the β-Gd2Mo3O12 (201) surface in #113 was studied in r²SCAN, where its ΔE_H* (anion site) equals 0.51 eV.